DFT results

crystal, symmetry, theory, remark, net magnetic moment [μB/formula unit]
Fe5Sn, Cmmm, DFT-HSE06, -, 14.53
pyrochlore Lu2V2O7, Fd-3m, DFT-r2SCAN, -, 2.00
silica (SiO2), Fdd2, DFT-PBE, -, 0.00
SrSn3S4, R3, r2SCANh, -, 0.00
D023 HfAl3, I4/mmm, revTPSS, -, 0.00
Zr9O10, Cm, DFT-r2SCAN, -, 0.00
Gd4CoGa12, Im-3m, PBE+U, -, 0.00
U4Se3S5, Pm, DFT-r2SCAN, -, 4.00
MnNi, I41/amd, DFT-r2SCAN, -, 0.00
antifluorite sodium selenide, -, SCAN, -, 0.00
Sr2MnGaF9, P21, PBE+U, another spin order may be lower, 5.00
ThOs4As9P3, R3, DFT-r2SCAN, -, 0.00